tetragonal Y2NiZnC in P4/mmm was studied in HSE, where its average DOS within approximately ±0.2 eV of the Fermi level equals 0.613 states/eV per atom, its G_Hill equals 42.17 GPa, its Young's modulus (Voigt–Reuss–Hill average) equals 111.1 GPa, its second-order elastic constant C11 equals 187.2 GPa, its second-order elastic constant C12 equals 28.90 GPa and its second-order elastic constant C13 equals 69.84 GPa.
Within r2SCAN+U, rhombohedral ZnCr(BO3)2 in R-3 is found to have a G-modulus of 79.4 GPa, a Young modulus of 208 GPa, a Poisson's ratio of 0.31, a D_calc of 4.43 g/cc, a bulk modulus B of 173 GPa and a universal elastic anisotropy (A_U) of 0.71.
orthorhombic TlBF4 in Pnma was studied in r²SCAN, where its K_0 equals 22 GPa. In the lab, TlBF4 (Pnma) shows a bulk modulus of 16.8 GPa.
Ti4Ni2In5 in P2/m was studied in r²SCAN, where its number of electrons in occupied 3d states per Ti atom equals 2.9, its barycentre of the filled part of the Ti 3d band referenced to the Fermi energy equals -1.79 eV, its number of electrons in occupied 3d states per Ni atom equals 8.8, its barycentre of the filled part of the Ni 3d band referenced to the Fermi energy equals -2.60 eV, its number of electrons in occupied 5s states per In atom equals 1.1 and its barycentre of the filled part of the In 5s band referenced to the Fermi energy equals -6.10 eV.
tetragonal ordered Ga0.5Al0.5P in P-4m2 was studied in r²SCAN, where its total (electronic + ionic) dielectric constant equals 10.5.
chalcopyrite MgGeSb2 was studied in GGA-PBEsol, where its average volume per atom equals 31.1 Å3/atom.
tetragonal VCoAl2 in P4/mmm was studied in r²SCAN, where its calculated band gap equals 0.00 eV.
The (001) surface of orthorhombic SrAuSn2 in Cmcm (terminated by SrAuSn2 over SrAuSn2) was studied in r²SCAN, where its work function equals 3.90 eV.
Cu2MgO4 in I41/amd (at 600 K) was studied in r²SCAN, where its lattice thermal conductivity equals 13 W/m·K, its isotope-pure lattice thermal conductivity (LTC) equals 13 W/m·K, its lattice thermal conductivity including grain-boundary scattering (100 nm grains) equals 10 W/m·K, its thermal diffusivity due to phonons equals 3.7 mm²/s, its volumetric specific heat at constant volume equals 3.37 MJ/(m³ K) and its anharmonic phonon linewidth as a percentage of phonon frequency (weighted by heat capacity) equals 2.3.
Within r²SCAN, cubic Ti3V in Fm-3m is found to have a ΔH_f of -0.01 eV/atom.
C2Cl4S2 in P21/c (at 1.5 GPa) was studied in PET-OMat-S+D3(BJ) (machine-learned potential), where its wavenumber of the lowest-lying optical phonon at the Brillouin zone centre (negative if imaginary) equals 27.43 cm⁻¹.
orthorhombic Cu2ZnSiTe2S2 in Fmm2 (300 K) was studied in r²SCAN, where its lattice thermal conductivity equals 5.0 W/m·K, its isotope-pure lattice thermal conductivity (LTC) equals 5.1 W/m·K, its lattice thermal conductivity including grain-boundary scattering (100 nm grains) equals 2.5 W/m·K, its thermal diffusivity due to phonons equals 2.9 mm²/s, its volumetric specific heat at constant volume equals 1.73 MJ/(m³ K) and its anharmonic phonon linewidth as a percentage of phonon frequency (weighted by heat capacity) equals 2.8.